VMoMnGe (F-43m) / PET-OMat-S (machine-learned potential) (remark: not the ground state) / unit cell volume 220.0 Å³ / number of atoms in the cell 16 / volume per atom 13.75 Å³
tetragonal Cl₂F₂K₂Mg (I4/mmm) / PBEsol / unit cell volume 321.8 Å³ / number of formula units Z 2